Computed values

According to PBE, Ba2SnTiO6 (space group Fm-3m) has a volume of the unit cell of 548.8 Å³ and a number of atoms in the cell of 40.
According to r2SCAN, TaZr2Mo5 (space group I4/mmm) has a volume of the unit cell (16 atoms) of 276.2 Å³.
According to MACE-MPA-0 (machine-learned potential), In5AlP6 (space group Pm) has a volume of the unit cell (Z = 1) of 307.0 Å³.
At the r2SCAN+U level, Fe9Ga7O24 (space group P1) shows a volume of the unit cell of 420.0 Å³ and a number of formula units Z of 1.
At the PBEsol level, ordered AlP0.6Sb0.4 (space group R3m) shows a volume of the unit cell (hexagonal axes, 30 atoms) of 712.3 Å³.
According to PET-OMat-S (machine-learned potential), Sc2Li2Sn (space group P4/mbm) has a volume of the unit cell of 201.8 Å³ and a number of formula units Z of 2.
According to r2SCAN+U, V4HO5 (space group C2) has a volume of the unit cell (20 atoms) of 201.4 Å³.
At the r2SCAN+D4 level, ScSbS3 (space group Pnma) shows a volume of the unit cell of 461.2 Å³ and a number of formula units Z of 4.
At the r2SCAN+rVV10 level, Te2SO7 (space group Pmn21) shows a volume of the unit cell of 285.0 Å³ and a number of formula units Z of 2.
According to HISS, In4Pd6SnPb (space group C2/m) has a volume of the unit cell of 430.1 Å³ and a number of formula units Z of 2.
At the vdW-DF-cx level, orthorhombic ZnGeN2 shows a volume of the unit cell of 182.1 Å³ and a number of atoms in the cell of 16.
According to PET-MAD-S 1.6 (machine-learned potential), Mg4S2SeTe (space group I-42m) has a volume of the unit cell of 417.1 Å³, a number of formula units Z of 2 and a volume per atom of 26.07 Å³.